DFT results

* amorphous Zr2Al2O7, interstitial H, mean over sites: DFT-HSE06 (remark: this method missed its lab check; a learned potential made the glass) vertical level above valence band (charge -1 to 0) 0.20 eV, vertical level below conduction band (charge -1 to 0) 5.14 eV
* melt-quenched amorphous O60Sr20Ti20, silicon replacing titanium (Si_Ti), mean across sites: DFT-HSE06 (remark: this method missed its lab check; a learned potential made the glass; only 1 of 6 sites gave a value) vertical level above valence band (charge 0 to +1) -0.29 eV, vertical level below conduction band (charge 0 to +1) 5.25 eV
* melt-quenched amorphous InGaZnO4, C incorporated on the O site, arithmetic mean over sites: DFT-HSE06 (remark: this method missed its lab check; a learned potential made the glass; only 2 of 6 sites gave a value) vertical level above valence band (charge -1 to -2) 3.59 eV, vertical level below conduction band (charge -1 to -2) -0.98 eV
* melt-quenched amorphous O71.43Nb28.57, tungsten replacing niobium (W_Nb), mean across sites: DFT-HSE06 (remark: this method missed its lab check; a learned potential made the glass; only 1 of 6 sites gave a value) vertical level above valence band (charge -2 to -1) 3.25 eV, vertical level below conduction band (charge -2 to -1) 1.19 eV
* melt-quenched amorphous Al50N50, nitrogen vacancy (V_N), mean across sites: DFT-HSE06 (remark: this method missed its lab check in oxides; a learned potential made the glass; only 3 of 6 sites gave a value; often inside a band) vertical level above valence band (charge 0 to -1) 3.87 eV, vertical level below conduction band (charge 0 to -1) -0.27 eV
* melt-quenched amorphous O57.14Al28.57Mg14.29, carbon replacing oxygen (C_O), mean across sites: DFT-HSE06 (remark: this method missed its lab check; a learned potential made the glass) vertical level above valence band (charge 0 to +1) 0.70 eV, vertical level below conduction band (charge 0 to +1) 4.48 eV, vertical level above valence band (charge -1 to 0) 1.37 eV, vertical level below conduction band (charge -1 to 0) 3.81 eV, vertical level above valence band (charge -2 to -1) 2.57 eV, vertical level below conduction band (charge -2 to -1) 2.60 eV
* melt-quenched amorphous N57.14Si42.86, tin replacing silicon (Sn_Si), mean across sites: DFT-HSE06 (remark: this method missed its lab check in oxides; a learned potential made the glass; only 1 of 6 sites gave a value) vertical level above valence band (charge +1 to 0) 0.97 eV, vertical level below conduction band (charge +1 to 0) 3.50 eV
* melt-quenched amorphous O62.5Al25Hf12.5, cadmium replacing hafnium (Cd_Hf), mean across sites: DFT-HSE06 (remark: this method missed its lab check; a learned potential made the glass) vertical level above valence band (charge -1 to -2) 3.27 eV, vertical level below conduction band (charge -1 to -2) 2.50 eV